Calculated properties

Crystal; Symmetry; Functional; Result
Sr2Au15Sn2; R-3m; r2SCAN; "plasma frequency 4.08 eV; rms Fermi velocity 6.31 ×10⁵ m/s; resistivity times mean free path 19.8 ×10⁻¹⁶ Ω m²; lowest plasma frequency 3.54 eV; highest plasma frequency 4.99 eV; resistivity times mean free path along best axis 14.4 ×10⁻¹⁶ Ω m²"
La2ZrIr4Ga3; P-4m2; r2SCAN; "plasma frequency 2.66 eV; rms Fermi velocity 3.23 ×10⁵ m/s; resistivity times mean free path 23.1 ×10⁻¹⁶ Ω m²; lowest plasma frequency 2.20 eV; highest plasma frequency 2.86 eV; resistivity times mean free path along best axis 19.6 ×10⁻¹⁶ Ω m²"
Mn2TaSe6; C2/m; r²SCAN+rVV10; "plasma frequency 1.96 eV; rms Fermi velocity 3.22 ×10⁵ m/s; resistivity times mean free path 46.9 ×10⁻¹⁶ Ω m²; lowest plasma frequency 1.06 eV; highest plasma frequency 2.98 eV; resistivity times mean free path along best axis 23.8 ×10⁻¹⁶ Ω m²"
MnNb3Se6; P6322; r2SCAN; "plasma frequency 2.02 eV; rms Fermi velocity 3.02 ×10⁵ m/s; resistivity times mean free path 37.4 ×10⁻¹⁶ Ω m²; lowest plasma frequency 0.91 eV; highest plasma frequency 2.38 eV; resistivity times mean free path along best axis 26.6 ×10⁻¹⁶ Ω m²"
Ba6BiSe2I3; C2/m; r²SCAN+rVV10; "plasma frequency 2.89 eV; rms Fermi velocity 5.91 ×10⁵ m/s; resistivity times mean free path 35.6 ×10⁻¹⁶ Ω m²; lowest plasma frequency 2.78 eV; highest plasma frequency 2.95 eV; resistivity times mean free path along best axis 34.6 ×10⁻¹⁶ Ω m²"
Co4Ni15Ir; P4/mmm; r2SCAN; "plasma frequency 4.96 eV; rms Fermi velocity 3.16 ×10⁵ m/s; resistivity times mean free path 8.93 ×10⁻¹⁶ Ω m²; lowest plasma frequency 4.60 eV; highest plasma frequency 5.13 eV; resistivity times mean free path along best axis 8.27 ×10⁻¹⁶ Ω m²"
Ca2Pt3Ge2; C2/m; r2SCAN; "plasma frequency 3.60 eV; rms Fermi velocity 5.12 ×10⁵ m/s; resistivity times mean free path 21.3 ×10⁻¹⁶ Ω m²; lowest plasma frequency 2.02 eV; highest plasma frequency 4.65 eV; resistivity times mean free path along best axis 13.1 ×10⁻¹⁶ Ω m²"
RbZn2F6; P-31m; r2SCAN; "plasma frequency 0.39 eV; rms Fermi velocity 0.48 ×10⁵ m/s; resistivity times mean free path 183 ×10⁻¹⁶ Ω m²; lowest plasma frequency 0.08 eV; highest plasma frequency 0.47 eV; resistivity times mean free path along best axis 124 ×10⁻¹⁶ Ω m²"
YCo2SnC; Cmcm; r2SCAN; "plasma frequency 3.08 eV; rms Fermi velocity 3.54 ×10⁵ m/s; resistivity times mean free path 19.7 ×10⁻¹⁶ Ω m²; lowest plasma frequency 2.68 eV; highest plasma frequency 3.35 eV; resistivity times mean free path along best axis 16.6 ×10⁻¹⁶ Ω m²"
MgIrPtAl; F-43m; r2SCAN; "plasma frequency 5.59 eV; rms Fermi velocity 7.11 ×10⁵ m/s; resistivity times mean free path 14.2 ×10⁻¹⁶ Ω m²"
Pd3Au4Zn4; Immm; r2SCAN; "plasma frequency 6.70 eV; rms Fermi velocity 10.1 ×10⁵ m/s; resistivity times mean free path 11.5 ×10⁻¹⁶ Ω m²; lowest plasma frequency 6.45 eV; highest plasma frequency 6.99 eV; resistivity times mean free path along best axis 10.5 ×10⁻¹⁶ Ω m²"
LiMg2Ir; Fm-3m; r2SCAN; "plasma frequency 5.76 eV; rms Fermi velocity 8.18 ×10⁵ m/s; resistivity times mean free path 12.7 ×10⁻¹⁶ Ω m²"
Ta4Pd3S16; C2/m; r²SCAN+rVV10; "plasma frequency 0.82 eV; rms Fermi velocity 2.20 ×10⁵ m/s; resistivity times mean free path 185 ×10⁻¹⁶ Ω m²; lowest plasma frequency 0.29 eV; highest plasma frequency 1.23 eV; resistivity times mean free path along best axis 94.1 ×10⁻¹⁶ Ω m²"
La3Ni2Si4; C2/m; r2SCAN; "plasma frequency 2.57 eV; rms Fermi velocity 3.05 ×10⁵ m/s; resistivity times mean free path 24.8 ×10⁻¹⁶ Ω m²; lowest plasma frequency 1.83 eV; highest plasma frequency 3.07 eV; resistivity times mean free path along best axis 18.6 ×10⁻¹⁶ Ω m²"
La3Pt2Ga4; C2/m; r2SCAN; "plasma frequency 3.07 eV; rms Fermi velocity 3.52 ×10⁵ m/s; resistivity times mean free path 20.6 ×10⁻¹⁶ Ω m²; lowest plasma frequency 2.05 eV; highest plasma frequency 4.03 eV; resistivity times mean free path along best axis 12.8 ×10⁻¹⁶ Ω m²"
V2WAl; P4/mmm; r2SCAN; "plasma frequency 3.48 eV; rms Fermi velocity 2.90 ×10⁵ m/s; resistivity times mean free path 13.6 ×10⁻¹⁶ Ω m²; lowest plasma frequency 3.20 eV; highest plasma frequency 3.98 eV; resistivity times mean free path along best axis 11.9 ×10⁻¹⁶ Ω m²"
Ca4IrGa3; Pmm2; r2SCAN; "plasma frequency 3.39 eV; rms Fermi velocity 4.49 ×10⁵ m/s; resistivity times mean free path 20.3 ×10⁻¹⁶ Ω m²; lowest plasma frequency 2.26 eV; highest plasma frequency 4.05 eV; resistivity times mean free path along best axis 14.2 ×10⁻¹⁶ Ω m²"
Am2MoN4; Fddd; r2SCAN; "plasma frequency 1.02 eV; rms Fermi velocity 1.08 ×10⁵ m/s; resistivity times mean free path 57.5 ×10⁻¹⁶ Ω m²; lowest plasma frequency 0.74 eV; highest plasma frequency 1.22 eV; resistivity times mean free path along best axis 43.0 ×10⁻¹⁶ Ω m²"
CaAl2Sn2; P-3m1; r2SCAN; "plasma frequency 2.00 eV; rms Fermi velocity 5.26 ×10⁵ m/s; resistivity times mean free path 67.5 ×10⁻¹⁶ Ω m²; lowest plasma frequency 1.49 eV; highest plasma frequency 2.22 eV; resistivity times mean free path along best axis 57.3 ×10⁻¹⁶ Ω m²"
LaAgGa; C2/m; r2SCAN; "plasma frequency 3.36 eV; rms Fermi velocity 4.35 ×10⁵ m/s; resistivity times mean free path 20.7 ×10⁻¹⁶ Ω m²; lowest plasma frequency 2.68 eV; highest plasma frequency 3.77 eV; resistivity times mean free path along best axis 16.3 ×10⁻¹⁶ Ω m²"
La2GaP; Cmcm; r²SCAN+rVV10; "plasma frequency 2.25 eV; rms Fermi velocity 3.20 ×10⁵ m/s; resistivity times mean free path 33.2 ×10⁻¹⁶ Ω m²; lowest plasma frequency 0.61 eV; highest plasma frequency 2.86 eV; resistivity times mean free path along best axis 22.2 ×10⁻¹⁶ Ω m²"
La2BiO2; I4/mmm; r2SCAN; "plasma frequency 4.15 eV; rms Fermi velocity 10.1 ×10⁵ m/s; resistivity times mean free path 28.7 ×10⁻¹⁶ Ω m²; lowest plasma frequency 0.17 eV; highest plasma frequency 5.09 eV; resistivity times mean free path along best axis 19.1 ×10⁻¹⁶ Ω m²"
ZnAl2; P-3m1; r2SCAN; "plasma frequency 11.09 eV; rms Fermi velocity 14.6 ×10⁵ m/s; resistivity times mean free path 6.15 ×10⁻¹⁶ Ω m²; lowest plasma frequency 10.83 eV; highest plasma frequency 11.57 eV; resistivity times mean free path along best axis 5.79 ×10⁻¹⁶ Ω m²"
LaYAg2; P4/mmm; r2SCAN; "plasma frequency 4.51 eV; rms Fermi velocity 5.58 ×10⁵ m/s; resistivity times mean free path 13.9 ×10⁻¹⁶ Ω m²; lowest plasma frequency 4.31 eV; highest plasma frequency 4.88 eV; resistivity times mean free path along best axis 12.1 ×10⁻¹⁶ Ω m²"